First-principles data

At the r2SCAN level, L10 ZnNi shows a net magnetic moment of 0.0 μB/atom.

According to r²SCAN+U, triclinic Ni5Li3O10 (P1, triclinic) has a net magnetic moment of 0.0 μB/atom.